Simulation summary

DFT-r2SCAN gives the silver indium iodide AgInI<sub>2</sub> (I4/mcm) a M<sub>tot</sub> of 0.00 μB per formula unit. HISS gives intermetallic MnIr<sub>2</sub>Co (P4/mmm) a M<sub>tot</sub> of 5.25 μB per formula unit. DFT-r2SCAN gives Na2W2O7 (Cmc21) a M<sub>tot</sub> of 0.00 μB per formula unit. r2SCAN+U gives the manganese technetium oxide Mn<sub>2</sub>Tc<sub>3</sub>O<sub>8</sub> (C2/m) (remark: the magnetic order is undecided) a M<sub>tot</sub> of 0.00 μB per formula unit. r2SCAN+U gives InMoO4 (Cmmm) (remark: the magnetic order is undecided) a M<sub>tot</sub> of 1.00 μB per formula unit. RPBE gives intermetallic MoCoZn<sub>2</sub> (P4/mmm) (remark: another spin order may be lower) a M<sub>tot</sub> of 1.71 μB per formula unit. DFT-r2SCAN gives Cr2Ni3Ir3 (Fmmm) (remark: another spin order may be lower) a M<sub>tot</sub> of 2.82 μB per formula unit. DFT-r2SCAN predicts that intermetallic La<sub>5</sub>FePb<sub>3</sub> (P6<sub>3</sub>/mcm) has a M<sub>tot</sub> of 1.04 μB per formula unit. PBEsol+SOC gives HfZrIr<sub>2</sub>Co<sub>2</sub>In<sub>2</sub> (P-4m2) (remark: another spin order may be lower) a M<sub>tot</sub> of 2.01 μB per formula unit. DFT-r2SCAN gives the cesium praseodymium sulfide CsPrS<sub>2</sub> (R-3m) (remark: 4f moments left out) a M<sub>tot</sub> of 0.00 μB per formula unit. DFT-r2SCAN predicts that Cs2BaGe4 (I-42m) has a M<sub>tot</sub> of 0.00 μB per formula unit. DFT-r2SCAN predicts that Mn2RhB2 (Cmmm) (remark: another spin order may be lower) has a M<sub>tot</sub> of 6.64 μB per formula unit.